| Crystal | Symmetry | Method | Result |
|---|---|---|---|
| Mn3Pt4Ga | I4/mmm, no. 139 | r2SCAN | electrons per atom (filled shells, Mn 3d) 5.5; band centre from the Fermi level (filled shells, Mn 3d) -3.19 eV; electrons per atom (filled shells, Pt 5d) 9.1; band centre from the Fermi level (filled shells, Pt 5d) -3.82 eV; electrons per atom (filled shells, Ga 4s) 1.3; band centre from the Fermi level (filled shells, Ga 4s) -7.53 eV |
| EuYbInS4 | Pnma | r2SCAN+rVV10 | electrons per atom (filled shells, Eu 5d) 1.4; electrons per atom (filled shells, Eu 4f) 6.6; band centre from the Fermi level (filled shells, Eu 4f) -0.54 eV; electrons per atom (filled shells, Yb 5d) 1.7; electrons per atom (filled shells, Yb 4f) 13.3; band centre from the Fermi level (filled shells, Yb 4f) -1.20 eV |
| Zr3NbMn8 | Cm, no. 8 | r2SCAN | electrons per atom (filled shells, Zr 4d) 3.2; band centre from the Fermi level (filled shells, Zr 4d) -1.82 eV; electrons per atom (filled shells, Nb 4d) 4.4; band centre from the Fermi level (filled shells, Nb 4d) -1.79 eV; electrons per atom (filled shells, Mn 3d) 5.6; band centre from the Fermi level (filled shells, Mn 3d) -2.83 eV |
| Zr4InGaN2 | P-6m2, no. 187 | r2SCAN | electrons per atom (filled shells, Zr 4d) 2.8; band centre from the Fermi level (filled shells, Zr 4d) -2.81 eV; electrons per atom (filled shells, In 5s) 1.1; band centre from the Fermi level (filled shells, In 5s) -5.69 eV; electrons per atom (filled shells, In 5p) 2.2; band centre from the Fermi level (filled shells, In 5p) -2.76 eV |
| Yb2Ru2O7 | Fd-3m | r2SCAN | electrons per atom (filled shells, Yb 5d) 1.0; band centre from the Fermi level (filled shells, Yb 5d) -4.64 eV; electrons per atom (filled shells, Yb 4f) 13.1; band centre from the Fermi level (filled shells, Yb 4f) -1.98 eV; electrons per atom (filled shells, Ru 4d) 5.8; band centre from the Fermi level (filled shells, Ru 4d) -3.75 eV |
| HfPtAu | P4/nmm, no. 129 | r2SCAN | electrons per atom (filled shells, Hf 5d) 3.0; band centre from the Fermi level (filled shells, Hf 5d) -3.30 eV; electrons per atom (filled shells, Pt 5d) 8.9; band centre from the Fermi level (filled shells, Pt 5d) -3.61 eV; electrons per atom (filled shells, Au 5d) 9.6; band centre from the Fermi level (filled shells, Au 5d) -5.21 eV |
| Ba2TiO3F | P4/nmm | r2SCAN+U | electrons per atom (filled shells, Ba 5p) 5.8; band centre from the valence band top (filled shells, Ba 5p) -13.70 eV; electrons per atom (filled shells, Ti 3d) 2.2; band centre from the valence band top (filled shells, Ti 3d) -3.34 eV; electrons per atom (filled shells, O 2p) 5.1; band centre from the valence band top (filled shells, O 2p) -4.40 eV |
| ThGeN | P21/m, no. 11 | r2SCAN | electrons per atom (filled shells, Ge 4p) 2.7; band centre from the Fermi level (filled shells, Ge 4p) -2.51 eV; electrons per atom (filled shells, N 2p) 3.8; band centre from the Fermi level (filled shells, N 2p) -2.73 eV |